First-principles data

## CaGd3N4 (Pm-3m)
r²SCAN results
unit cell volume (8 atoms): 121.5 Å³
volume per atom: 15.19 Å³

## TaV2 (Cmcm)
PET-OMAD-S (machine-learned potential) results
unit cell volume: 174.6 Å³
number of formula units Z: 4
volume per atom: 14.55 Å³

## barium technetium arsenide BaTc₂As₂ (I4/mmm)
r²SCAN results
unit cell volume: 219.7 Å³
number of formula units Z: 2

## antiperovskite Ca₃OPb
PBE results
unit cell volume (Z = 1): 116.1 Å³

## Ag₂O₆PTa (C2/m)
PET-MAD-S 1.6 (machine-learned potential) results
unit cell volume (Z = 4): 534.0 Å³

## zinc tin trioxide (C2/m)
r²SCAN results
unit cell volume: 262.8 Å³
number of atoms in the cell: 20

## scandium indium nitride ScInN₂ (P4/mmm)
r²SCAN results
unit cell volume: 48.51 Å³
number of formula units Z: 1
volume per atom: 12.13 Å³

## magnesium cadmium oxide Mg₃Cd₂O₅ (R-3m)
PBE results
unit cell volume (hexagonal axes): 335.0 Å³
number of formula units Z: 3